| Compound | Symmetry | Functional | Result |
|---|---|---|---|
| TaRh | Pmma | PBEsol | unit cell volume 62.17 Å³; number of formula units Z 2; volume per atom 15.54 Å³ |
| monoclinic I2 O5 Sb4 | P2<sub>1</sub>/c, No. 14 | r2SCAN+D4 | cell volume 498.3 Å³; number of formula units Z 2; volume per atom 22.65 Å³ |
| RbCsAg3AuSb2 | Cm | r²SCAN | unit cell volume 604.2 Å³; number of atoms in the cell 16; volume per atom 37.76 Å³ |
| monoclinic Al2 As3 Ga2 P1 | Pm, No. 6 | GFN1-xTB (tight binding) | unit cell volume (8 atoms) 179.8 Å³; volume per atom 22.48 Å³ |
| PtAu2Al | I-4m2 | MACE-MPA-0 (machine-learned potential) | unit cell volume (Z = 2) 130.5 Å³ |
| monoclinic Cl5 Fe1 K3 | C2/c, No. 15 | r2SCAN+U+rVV10 | unit cell volume 906.8 Å³; number of atoms in the cell 36; volume per atom 25.19 Å³ |
| orthorhombic Nb3 Ta4 W3 | Amm2, No. 38 | PBEsol | cell volume V 338.4 Å³; number of formula units Z 2 |
| rhombohedral F6 Ga1 Nb1 | R-3, No. 148 | r2SCAN+D4 | volume of the conventional unit cell (hexagonal axes) 351.4 Å³; number of atoms in the cell 24; volume per atom 14.64 Å³ |
| tetragonal Ag2 Ge1 La1 Sb1 | P4/nmm, No. 129 | r²SCAN | cell volume V 233.1 Å³; number of atoms in the cell 10 |
| orthorhombic Au1 C1 Y3 | Pnma, No. 62 | r²SCAN | unit-cell volume (Z = 4) 451.8 Å³; volume per atom 22.59 Å³ |
| monoclinic Cu1 Li1 S4 Sc2 | C2/m, No. 12 | r²SCAN | unit cell volume 276.3 Å³; number of atoms in the cell 16 |
| tetragonal Fe4 Nb4 Si7 | I4/mmm, No. 139 | r²SCAN | unit cell volume (Z = 4) 792.6 Å³ |